Computed values

Formula & Symmetry & Method & Unit-cell volume [Å³] & Number of atoms in the cell & Volume per atom [Å³] \\
\hline
K2BiNbO6 & Fm-3m & HSE & 534.4 & 40 & 13.36 \\